Calculated properties

Ba₂Sb₂S₅ [Ima2, no. 46] by r2SCAN+rVV10 => shortest Sb–S bond length 2.38 Å, shortest Ba–S bond length 3.06 Å
Ag₂InBSe₄ [I4̄, no. 82], holes by HSE06+SOC => S (900 K, doping 1e+18 cm⁻³) 768 uV/K, S (900 K, doping 1e+19 cm⁻³) 570 uV/K, S (900 K, doping 1e+20 cm⁻³) 372 uV/K, S (900 K, doping 1e+21 cm⁻³) 179 uV/K
Sm2MgGe2 [P4/mbm] by r²SCAN => occupation n_5d per Sm atom 2.3, occupied Sm 5d band center relative to the Fermi level -1.96 eV, occupation n_4s per Ge atom 1.4, occupied Ge 4s band center relative to the Fermi level -8.54 eV, occupation n_4p per Ge atom 3.2, occupied Ge 4p band center relative to the Fermi level -2.41 eV
NbNiTe2 [P21/c] by r2SCAN+rVV10 => occupation n_5p per Te atom 4.2, occupied Te 5p band center relative to the Fermi level -3.57 eV
Na₂PaTiS₄ [P2/m, no. 10] by r²SCAN => electric field gradient (EFG) V_zz at titanium nuclei -4.23 ×10²¹ V/m², EFG asymmetry parameter η at the Ti site 0.08, absolute value of eQV_zz/h at the titanium nucleus 25.3 MHz, highest zero-field quadrupole resonance frequency of the Ti nuclei 5.41 MHz
InGaZnO4 [P2/m], Mg on Zn's site next to N on O's site, an ordered alloy by PBE0 => acceptor ionization energy (0/-1) 2.43 eV
Na₂SbF₆ [P4₂/mnm, no. 136] by HSE => computed smallest valence-to-conduction band separation at the same k-point 1.46 eV, computed electronic band gap E_g with SOC included 1.40 eV
K3ZnCl5 [I4/mcm] by r2SCAN+SOC => VB spin splitting 0.00 meV, linear-in-k valence-band spin-splitting parameter 0.00 eV Å, energy separation of the spin-split conduction bands 0.00 meV, spin-splitting coefficient α_CB 0.00 eV Å
Cs₂YbCl₄ [I4/mmm, no. 139], +0.75% isotropic strain within the (001) plane by HSE => V/N 37.6 Å3/atom
Na₂Pd₄Ga₃ [Cmce, no. 64] by r²SCAN => formation enthalpy -0.52 eV atom⁻¹
VFe₄Ir [C2/m, no. 12] by r²SCAN => density of states at the Fermi energy 0.56 per eV per atom
Ru₃Ge [Pm3̄m, no. 221] by SevenNet-l3i5 (machine-learned potential) => V/N 14.3 Å3/atom
zavaritskite (BiOF) [P4/nmm] by r2SCAN shifted to the HSE06 gap+SOC => refractive index n (λ → ∞) 2.18, electronic contribution to the dielectric constant 4.73, RI at 589 nm 2.24, double refraction at long wavelengths 0.119, birefringence (λ = 589 nm) 0.135, Abbe value 24; vs experiment: refractive index = 2.213 (zavaritskite, at 589 nm)
TiV₄Cr [F4̄3m, no. 216] by GGA-PBEsol => bulk modulus K 184 GPa
Cr₂NiIr₉ [P4/mmm, no. 123] by r²SCAN => shear modulus 199 GPa, Young's modulus E 492 GPa, transverse contraction ratio 0.24, mass density 19.1 g/cm³, bulk modulus −V(∂P/∂V) 312 GPa, universal anisotropy index A^U 0.29
CuAuSe₃S [P2₁/m, no. 11] by r²SCAN => formation enthalpy -0.11 eV atom⁻¹
Au3Al on amorphous Al2O3 by r²SCAN (remark: a learned potential made the glass) => vacuum work function of the electrode cleaved from the insulator 4.540 eV, work of adhesion W_ad for rigid separation 1.215 J m-2
C₁₇H₁₄ClNO [P2₁, no. 4] by HSE => computed smallest valence-to-conduction band separation at the same k-point 4.33 eV, computed electronic band gap E_g with SOC included 4.25 eV
AuCu₃Sn₄ [C2/m, no. 12], (100) in-plane biaxial strain of -2.4%, no out-of-plane cell relaxation by r²SCAN => computed VBM–CBM gap 0.00 eV
Tl2HgPaI6 [R3] by r2SCAN+rVV10 => m_e* 19.00 m0
TaNb₂Cu₆In₃ [Cmmm, no. 65] by GGA-PBEsol => V/N 15.3 Å3/atom
BiInO₄ [P2/c, no. 13] by HSE => computed VBM–CBM gap 1.11 eV
ordered Sr₀.₅Ca₀.₅F₂ [I4₁/amd, no. 141], 300 K by r²SCAN => median mean free path (MFP) of heat-conducting phonons 19 nm, median group speed of heat-conducting phonon modes 2.9 km/s, median lifetime of the phonons responsible for heat conduction 5.5 ps
ZnAl₂GeN₄ [I4̄2m, no. 121] by HSE => computed smallest valence-to-conduction band separation at the same k-point 4.23 eV, computed electronic band gap E_g with SOC included 4.22 eV